Simulation summary

According to r2SCAN+U, Fr3Co2F7 (I4/mmm) has a formation energy of -2.62 eV per atom.